DFT results

According to a dielectric-dependent hybrid+SOC, the β-Ga₀.₇₅Al₁.₂₅O₃–β-Ga₂O₃ heterointerface, pseudomorphic on β-Al₀.₅Ga₁.₅O₃(001) (remark: this method failed a lab check: barrier for holes) has a barrier height for holes going from β-Ga0.75Al1.25O3 to β-Ga2O3 of -0.205 eV.

According to HSE06+SOC, the GaSb₀.₂₅P₀.₇₅–gallium arsenide heterointerface, pseudomorphic on GaAs(001) has a barrier height for holes going from GaSb0.25P0.75 to GaAs of 0.077 eV, a calculated bandgap of GaSb0.25P0.75 of 1.469 eV and a calculated bandgap of GaAs of 1.304 eV.

At the a dielectric-dependent hybrid+SOC level, the lanthanum indate–lanthanum yttrium oxide heterointerface, pseudomorphic on LaInO₃(001) shows a barrier height for holes going from LaInO₃ to LaYO₃ of 0.226 eV, a calculated bandgap of LaInO₃ of 4.780 eV and a calculated bandgap of LaYO₃ of 6.848 eV.

At the a dielectric-dependent hybrid+SOC level, the potassium tantalate–PbHf₀.₅Zr₀.₅O₃ heterointerface, pseudomorphic on SrHfO₃(001) shows a barrier height for holes going from KTaO3 to PbHf0.5Zr0.5O3 of -0.705 eV, a calculated bandgap of KTaO₃ of 3.568 eV and a calculated bandgap of PbHf0.5Zr0.5O3 of 3.555 eV.

At the a dielectric-dependent hybrid+SOC level, the bismuth scandate–potassium niobate heterointerface, pseudomorphic on BiScO₃(001) shows a barrier height for holes going from BiScO₃ to KNbO₃ of 0.473 eV, a calculated bandgap of BiScO₃ of 3.488 eV and a calculated bandgap of KNbO₃ of 2.833 eV.

At the a dielectric-dependent hybrid+SOC level, the barium stannate–LaY₀.₅Sc₀.₅O₃ heterointerface, pseudomorphic on BaSnO₃(001) shows a barrier height for holes going from BaSnO3 to LaY0.5Sc0.5O3 of -0.476 eV, a calculated bandgap of BaSnO₃ of 3.031 eV and a calculated bandgap of LaY0.5Sc0.5O3 of 6.567 eV.

According to a dielectric-dependent hybrid+SOC, the LaIn0.25Ga0.75O3–Ag0.5K0.5NbO3 heterointerface, pseudomorphic on Ag0.5K0.5NbO3(001) has a barrier height for holes going from LaIn0.25Ga0.75O3 to Ag0.5K0.5NbO3 of -0.426 eV, a calculated bandgap of LaIn0.25Ga0.75O3 of 5.510 eV and a calculated bandgap of Ag0.5K0.5NbO3 of 2.731 eV.

At the a dielectric-dependent hybrid+SOC level, the Ag0.5K0.5TaO3–KNb0.5Ta0.5O3 heterointerface, pseudomorphic on Ag0.5K0.5TaO3(001) shows a barrier height for holes going from Ag0.5K0.5TaO3 to KNb0.5Ta0.5O3 of 0.215 eV, a calculated bandgap of Ag0.5K0.5TaO3 of 3.584 eV and a calculated bandgap of KNb0.5Ta0.5O3 of 3.332 eV.

According to HSE06+SOC, InP/Hg0.25Mg0.75S0.0625Se0.9375 on InP(110) has a barrier height for holes going from InP to Hg₀.₂₅Mg₀.₇₅S₀.₀₆₂₅Se₀.₉₃₇₅ of 0.722 eV, a calculated bandgap of InP of 1.384 eV and a calculated bandgap of Hg₀.₂₅Mg₀.₇₅S₀.₀₆₂₅Se₀.₉₃₇₅ of 2.207 eV.

At the a dielectric-dependent hybrid+SOC level, the β-Ga1.5Al0.5O3–β-Ga0.75Al1.25O3 heterointerface, pseudomorphic on β-Ga0.75Al1.25O3(001) (remark: this method failed a lab check: barrier for holes) shows a barrier height for holes going from β-Ga1.5Al0.5O3 to β-Ga0.75Al1.25O3 of 0.182 eV.

At the a dielectric-dependent hybrid+SOC level, Sr0.5Pb0.5TiO3/Sr0.5Pb0.5Sn0.5Ti0.5O3 on Sr0.5Pb0.5Sn0.5Ti0.5O3(001) shows a barrier height for holes going from Sr₀.₅Pb₀.₅TiO₃ to Sr₀.₅Pb₀.₅Sn₀.₅Ti₀.₅O₃ of 0.265 eV, a calculated bandgap of Sr₀.₅Pb₀.₅TiO₃ of 2.62 eV and a calculated bandgap of Sr₀.₅Pb₀.₅Sn₀.₅Ti₀.₅O₃ of 3.82 eV.

According to a dielectric-dependent hybrid+SOC, the lanthanum yttrium oxide–LaLu0.75Sc0.25O3 heterointerface, pseudomorphic on LaLu0.75Sc0.25O3(001) has a barrier height for holes going from LaYO3 to LaLu0.75Sc0.25O3 of -0.424 eV, a calculated bandgap of LaYO₃ of 6.877 eV and a calculated bandgap of LaLu0.75Sc0.25O3 of 6.296 eV.